DFT results

| compound | space group | case | functional | remark | total magnetic moment per atom [μ_B/atom] |
|---|---|---|---|---|---|
| orthorhombic SrSi6 | Cmcm | - | r²SCAN | - | 0.00 |
| monoclinic GeSe2 | C2/c | - | r²SCAN+rVV10 | - | 0.00 |
| Cs2NaLuAl2V8Si14O46 | P1 | - | r²SCAN+U+rVV10 | - | 0.05 |
| trigonal BaMnWO6 | P312 | ε_[11-20] = -1%, uniaxial | WC | - | 0.33 |
| tetragonal LaEuCuO4 | I4mm | - | r²SCAN+U | - | 0.00 |
| rhombohedral NaF3 | R-3m | - | r²SCAN | - | 0.00 |
| orthorhombic In2TiO5 | Pnma | - | r²SCAN | - | 0.00 |
| hexagonal FeIr3 | P6_3/mmc | cell parameters taken from MoIr3 | OFR2 | - | 0.77 |
| trigonal ScCrTe2 | P-3m1 | - | r²SCAN | - | 0.00 |
| monoclinic Tl2Ag2ThSe4 | C2/m | - | r²SCAN | - | 0.00 |
| trigonal Co2In3 | P-3m1 | - | PBEsol+SOC | - | 0.14 |
| GaRhF6 | Imma | - | r²SCAN | - | 0.00 |
| cubic KOs2O6 | Fd-3m | - | PBE+D3 | - | 0.00 |
| Sc18Mo2O30(SO6) | P-3 | - | r²SCANh | - | 0.00 |
| cubic Ni2FeO4 | Fd-3m | - | r²SCAN+U | - | 0.29 |
| (100) tetragonal Co2PdNi surface | I-4m2 | 3.6 Å thick film | HSE | doubtful: the cells may be in different spin or electronic states, so their differences needn't come from the stated change | 1.38 |
| Ag2SiS3 | Cmc21 | - | r²SCAN | - | 0.00 |
| tetragonal Cr3WSb8 | P422 | -2.4% isotropic strain within the (110) plane | HSE | - | 0.88 |
| Rb3Cu2PuCl9 | C2/m | - | r²SCAN+rVV10 | - | 0.27 |
| rhombohedral MgZn3S4 | R3m | - | r²SCAN | - | 0.00 |
| rhombohedral SrRhCl6 | R-3m | - | GGA-PBEsol | - | 0.12 |
| Mo4MnGaSe8 | F-43m | - | HSE | - | 0.29 |
| Na9GdGe4S12 | C2 | - | r²SCAN | - | 0.27 |
| rhombohedral NbMn3Ru5 | R3 | - | r²SCAN | - | 0.39 |
| cubic Fe2Ru3RhSn2 | Pn-3m | - | r²SCAN | - | 1.15 |
| Cu8Ir(BC2N2)(BC4N4)7(CN)N | P1 | - | r²SCAN | the magnetic order is undecided | 0.01 |
| hexagonal ZrTiAl | P6_3/mmc | - | r²SCAN | - | 0.00 |
| MgMnNi4Au2N2 | I4/mmm | - | LDA | not the ground state | 0.35 |
| hexagonal Nb3S4 | P6_3mc | - | r²SCAN+rVV10 | - | 0.00 |
| monoclinic Ti4V2In5 | P2/m | - | r²SCAN | - | 0.00 |
| rhombohedral Rb2PtNp3O12 | R-3m | - | r²SCAN+U | - | 0.06 |
| Sr2BiRhO6 | C2/m | - | r²SCAN | - | 0.00 |